Computed values

Calculations on MgCdHf₂O₆ (Amm2) with BEEF-vdW yield a cell volume V (20 atoms) of 240.8 Å³.